B₃InN₂Sb₂ (space group No. 115) by DFT-PBEsol => unit cell volume (Z = 1) 111.6 Å³, volume per atom 13.94 Å³
Rb4CuAgP2 (space group Cm) by DFT-PBEsol => unit cell volume (Z = 6) 1405 Å³, volume per atom 29.28 Å³
AlP (space group No. 136) by r²SCAN+rVV10 => unit cell volume 171.1 Å³, number of atoms in the cell 8
Br₂I (space group No. 2) by r²SCAN+rVV10 => unit cell volume 438.0 Å³, number of formula units Z 4
F₆HgLiNi (space group No. 163) by PBE+U => unit cell volume 230.6 Å³, number of atoms in the cell 18, volume per atom 12.81 Å³
CdLu₂O₆Si (space group No. 148) by DFT (r2SCAN) => unit cell volume (hexagonal axes) 344.8 Å³, number of formula units Z 3, volume per atom 11.49 Å³
CaMgGe (space group P4/nmm) by DFT (LDA) => unit cell volume 137.2 Å³, number of atoms in the cell 6, volume per atom 22.86 Å³
BrCl₅Sr₃ (space group No. 156) by hybrid DFT (HSE06) => unit cell volume (9 atoms) 266.6 Å³